barium monogermanide (BaGe) (space group Cmcm, no. 63)
functional: r²SCAN
bulk modulus: 32 GPa

AgCrTiS4 (space group P2/m)
functional: r²SCAN
bulk modulus: 60 GPa